compound & symmetry & system & theory & remark & result \\
\hline
ScCuAl & P-62m & - & r2SCAN & - & ε2 at 0.5 eV excluding the intraband (Drude) term 24; ε2 at 0.75 eV excluding the intraband (Drude) term 59; ε2 at 1 eV excluding the intraband (Drude) term 40; ε2 at 1.25 eV excluding the intraband (Drude) term 36; ε2 at 1.5 eV excluding the intraband (Drude) term 27; ε2 at 2 eV excluding the intraband (Drude) term 18 \\
Zr2NbIn & P4/mmm & - & r2SCAN & metallic, and in good metals electrons carry most of the heat & PBEsol Wiedemann-Franz electronic thermal conductivity κel at room temperature 17 W m⁻¹ K⁻¹; ratio of bulk to shear moduli (K/G) 2.48; longitudinal sound velocity 4.71 km s⁻¹; transverse speed of sound 2.41 km s⁻¹; mean sound velocity vm 2.70 km s⁻¹; TD 290 K; minimum phonon thermal conductivity 0.69 W m⁻¹ K⁻¹ \\
KRuP & P4/nmm & - & r2SCAN+rVV10 & - & width of the hyperbolic region 0.00 eV; mean interband ε″ (800–2500 nm) 9.5 \\
Ca2B2O5 & P2_1/c & - & HSE06 & - & computed band gap 6.52 eV \\
La2RhAgAu & P2_1/m & - & r2SCAN & - & formation energy from the elements -0.67 eV atom⁻¹ \\
Ca3Pd4Sb4 & Immm & - & r2SCAN & - & Pd 4d orbital occupancy per atom 9.4; band center ε_4d − EF of occupied Pd states -3.03 eV; Sb 5s orbital occupancy per atom 1.7; band center ε_5s − EF of occupied Sb states -9.75 eV; Sb 5p orbital occupancy per atom 4.0; band center ε_5p − EF of occupied Sb states -3.04 eV \\
KCaBr3 & Cmcm & - & r2SCAN & - & formation energy from the elements -2.32 eV atom⁻¹ \\
SrSi6N8 & Imm2 & - & diffusion Monte Carlo on cohesion (with LDA's fixed nodes, against r2SCAN+rVV10) & - & DMC correction to the cohesive energy -0.09 eV atom⁻¹ \\
Ca2Cu6As5 & I4/mmm & - & r2SCAN & - & volume-normalised absorption cross-section of a small spherical particle in water over 400–700 nm 14 μm²/μm³; volume-normalised absorption cross-section of a small spherical particle in water over 700–1350 nm 7.3 μm²/μm³ \\
layered perovskite RbLaTa2O7 & - & - & r2SCAN & without LO-TO splitting & highest optical phonon frequency at Γ 930 cm⁻¹ \\
Cs2Pu(PO4)2 & P-3m1 & - & r2SCAN+U & - & mean atomic volume 20.3 Å^3/atom \\
Y2(CO3)3 & I2_13 & Cl_O, site 12b at 0.48 0 0.25 & HSE06 & further charges may be stable & donor level (0/+) above Ev 4.45 eV; donor level (0/+) below Ec 3.28 eV; acceptor level (−/0) above Ev 4.57 eV; acceptor level (−/0) below Ec 3.16 eV \\
Y2Sc2Ge2N(100) surface & I4/mmm & 8.5 Å film & PBEsol & - & mean density of states in a window of roughly ±0.2 eV centred on EF 0.663 states/eV per atom \\
SrPdSb & P-6m2 & - & r2SCAN+rVV10 & - & formation energy from the elements -1.00 eV atom⁻¹ \\
CuAg2Zn3 & P-3m1 & - & G0W0 from r2SCAN & - & inelastic lifetime τ of 2 eV electrons in the G0W0 approximation 21.6 fs; electron IMFP at 2 eV (G0W0) 24.6 nm; electron IMFP at 5 eV (G0W0) 5.4 nm; G0W0 hole lifetime at 2 eV 13.1 fs; G0W0 hole inelastic mean free path at 2 eV 9.4 nm \\
AuAsF6 & Fm-3m & - & r2SCAN & doubtful & computed Eg (direct) 0.801 eV \\
2H-AgNiO2 & P6_3/mmc & - & r2SCAN+U & - & minimum nickel–oxygen bond distance d_min 1.97 Å; minimum silver–oxygen bond distance d_min 2.06 Å \\
CrSb2Se6 & R3 & - & sX-LDA & - & net spin moment 0.32 μB/atom \\
KInTi2O6 & C2/c & - & r2SCAN & - & minimum titanium–oxygen bond distance d_min 1.77 Å; minimum indium–oxygen bond distance d_min 2.14 Å; minimum potassium–oxygen bond distance d_min 2.72 Å \\
RbYVBr6 & P-31c & - & r2SCAN+U+rVV10 & - & valence band effective density of states Nv at room temperature 1.7e+21 cm^-3; E(VB) − E(VB−1) in the spin channel of the valence-band maximum 0.00 eV; depth of the opposite-spin valence-band top below the VBM 1.64 eV \\
Mg2ScCr3S8 & R-3m & - & r2SCAN & - & computed smallest valence-to-conduction band separation at the same k-point 1.96 eV \\
BaCa2MgSi2O8 & P-3 & Al_Si & r2SCAN with HSE06 band edges & - & photoluminescence linewidth at room temperature for recombination of a conduction-band electron with the defect in charge state 0 0.79 eV \\
Sr3ScCrO6 & R-3c & at 600 K & r2SCAN+U & - & frequency at 50% cumulative lattice thermal conductivity 92 cm⁻¹; frequency at 90% cumulative lattice thermal conductivity 344 cm⁻¹ \\
As2TeSe2 & R-3m & - & HSE06 + SOC & - & undoped Seebeck coefficient at room temperature -452 μV/K; undoped Seebeck coefficient at 600 K -242 μV/K; undoped Seebeck coefficient at 900 K -168 μV/K \\